{"formula": "monoclinic CGe3HfSi2Ta", "sg": "Cm", "xc": "r2SCAN+SOC", "unit cell volume [Å³]": 293.6, "number of atoms in the cell": 16, "volume per atom [Å³]": 18.35}
{"formula": "Pb2SSe", "sg": "R-3m", "xc": "PBEsol", "unit cell volume (hexagonal axes) [Å³]": 322.9, "number of formula units Z": 3, "volume per atom [Å³]": 26.91}